Q: What does hybrid DFT (HSE06) give for CeTbAgS4 in Imma (remark: 4f levels left out)?
A: The theoretical least direct gap is 2.05 eV.